First-principles data

Formula; Space group; Theory; Result
Al2B2GaP5; R3m; DFT (PBEsol); "cell volume V (hexagonal axes, Z = 3) 500.3 Å³; volume per atom 16.68 Å³"
Nb5WBi2 intermetallic; P4mm; r2SCAN meta-GGA; cell volume V (Z = 1) 169.7 Å³